Computed values

crystal & symmetry & theory & ⟨d$_{NN}$⟩ (Rh site, 12-fold coordination) [angstrom] \\
\hline
Ir$_{3}$RhAl$_{4}$ & P2/m & r²SCAN & 2.745 \\